First-principles data

[r2SCAN] CaHgGe (Pnma, #62): unit cell volume = 279.6 Å³, number of formula units Z = 4, volume per atom = 23.30 Å³
[MACE-MPA-0 (machine-learned potential)] ordered AlP0.125As0.875 (Cm, #8): conventional cell volume (32 atoms) = 736.7 Å³